compound	symmetry	theory	result
MgPt2ZnH	P4/mmm	GGA-PBE	cell volume V (Z = 1) 65.40 Å³
orthorhombic VWTiN3	Imm2	AM05	volume of the unit cell (Z = 2) 111.7 Å³
tetragonal Sr2OTe	P4/nmm	r²SCAN	unit cell volume 218.0 Å³; number of atoms in the cell 8
monoclinic gallium tribromide	P2_1/c	HSEsol	unit cell volume (Z = 4) 558.2 Å³; volume per atom 34.89 Å³